First-principles data

Formula  Space group  Method  Result
Ca8BiSb5  I-4, no. 82  r²SCAN+rVV10  distance between the nearest calcium and antimony atoms 3.16 Å; distance between the nearest calcium and bismuth atoms 3.22 Å
Mg(VO)2(PO4)2  C2  r²SCAN+U  distance between the nearest phosphorus and oxygen atoms 1.52 Å; distance between the nearest vanadium and oxygen atoms 1.60 Å; distance between the nearest magnesium and oxygen atoms 2.03 Å
Tl2HgAuCl6  C2/m, no. 12  r²SCAN+rVV10  distance between the nearest mercury and chlorine atoms 2.34 Å; distance between the nearest gold and chlorine atoms 2.43 Å; distance between the nearest thallium and chlorine atoms 3.18 Å
FeGeOTe  Pbcm  r²SCAN+rVV10  distance between the nearest germanium and oxygen atoms 1.99 Å; distance between the nearest iron and oxygen atoms 2.04 Å; distance between the nearest germanium and tellurium atoms 2.79 Å
FeNiAs  P4/nmm, no. 129  DFT-r2SCAN  distance between the nearest nickel and arsenic atoms 2.38 Å; smallest iron–iron separation d_min 2.52 Å
Ce2CoGe  P21/m  DFT-r2SCAN  distance between the nearest cerium and cobalt atoms 2.04 Å; distance between the nearest cobalt and germanium atoms 2.43 Å; distance between the nearest cerium and germanium atoms 2.98 Å
PdAl4Ge  I41/amd, no. 141  DFT-r2SCAN  distance between the nearest palladium and aluminum atoms 2.53 Å; distance between the nearest aluminum and germanium atoms 2.65 Å
AgIn(SeO4)2  C2/m, no. 12  DFT-r2SCAN  distance between the nearest selenium and oxygen atoms 1.61 Å; distance between the nearest indium and oxygen atoms 2.12 Å; distance between the nearest silver and oxygen atoms 2.39 Å